DFT results

Within PET-OMAD-S (machine-learned potential), Lu2ScZrP4 in P2/m is found to have a cell volume of 151.9 Å³ and a number of formula units Z of 1. Within vdW-DF-cx, orthorhombic zirconium monosilicide (ZrSi) in Cmmm is found to have a unit-cell volume of 71.09 Å³, a number of atoms in the cell of 4 and a volume per atom of 17.77 Å³. K3CrRh2Se6 in C2/m was studied in r2SCAN meta-GGA, where its unit-cell volume equals 553.9 Å³ and its number of atoms in the cell equals 24. TiPtZn in P4/nmm was studied in DFT (PBEsol), where its unit cell volume equals 91.93 Å³, its number of formula units Z equals 2 and its volume per atom equals 15.32 Å³. SrMg8Hg3S12 in P1 was studied in r2SCANh, where its cell volume (24 atoms) equals 581.3 Å³. tetragonal manganese gallium nitride (Mn3GaN) in P4/mmm was studied in HSE06 hybrid DFT (remark: not the ground state), where its unit-cell volume equals 69.48 Å³, its number of formula units Z equals 1 and its volume per atom equals 13.90 Å³. PtZnGe in F-43m was studied in r2SCAN meta-GGA, where its unit cell volume (12 atoms) equals 207.1 Å³. tetragonal lanthanum triiodide (LaI3) in I4/m was studied in r2SCAN meta-GGA, where its cell volume (Z = 8) equals 1680 Å³. Within DFT (PBEsol), orthorhombic TiWSi4 (titanium tungsten silicide) in Amm2 is found to have a unit-cell volume (12 atoms) of 165.4 Å³ and a volume per atom of 13.78 Å³. hexagonal NaBeAs (sodium beryllium arsenide) in P6_3/mmc was studied in BEEF-vdW, where its unit cell volume equals 114.9 Å³ and its number of atoms in the cell equals 6. PbO2 in Pnma was studied in WC, where its unit-cell volume equals 165.4 Å³ and its number of formula units Z equals 4. Ca3MgPSbI2 in Pm was studied in r2SCAN meta-GGA, where its unit cell volume equals 252.9 Å³, its number of atoms in the cell equals 8 and its volume per atom equals 31.61 Å³. BiAlO3 in P212121 was studied in r2SCAN meta-GGA, where its unit cell volume (Z = 4) equals 295.2 Å³. sellaite (magnesium fluoride) was studied in r2SCAN+D4, where its unit cell volume (Z = 2) equals 64.68 Å³. Within r2SCAN meta-GGA, tetragonal ThNi2Sn2 intermetallic in P4/nmm is found to have a volume of the unit cell (10 atoms) of 197.1 Å³ and a volume per atom of 19.71 Å³. rhombohedral Ni4In2Sn intermetallic in R-3m was studied in DFT (PBEsol), where its cell volume V (hexagonal axes, Z = 3) equals 321.0 Å³. Within DFT (PBE), Ru3O5F in Cmmm is found to have a unit-cell volume of 393.1 Å³ and a number of atoms in the cell of 36. Within DFT (PBEsol), tetragonal Ti2PtSiGe in I4/m is found to have a volume of the unit cell of 598.2 Å³ and a number of atoms in the cell of 40. trigonal VCuBe4 intermetallic in P3m1 was studied in DFT-LDA, where its unit-cell volume (12 atoms) equals 108.5 Å³. Within DFT (PBEsol), orthorhombic Li2ZnBr2Cl2 in Cmm2 is found to have a cell volume (Z = 2) of 343.3 Å³. Within DFT (PBE), B1 chromium mononitride (remark: not the ground state; doubtful) is found to have a cell volume (8 atoms) of 72.41 Å³ and a volume per atom of 9.051 Å³. titanium mononitride (TiN) was studied in DFT (PBEsol), where its unit cell volume equals 74.42 Å³ and its number of atoms in the cell equals 8. Within rVV10, Mo3N2 in R-3m is found to have a cell volume (hexagonal axes) of 174.6 Å³ and a number of atoms in the cell of 15. Within vdW-DF2, 1T-zirconium(IV) sulfide is found to have a unit cell volume (3 atoms) of 74.79 Å³.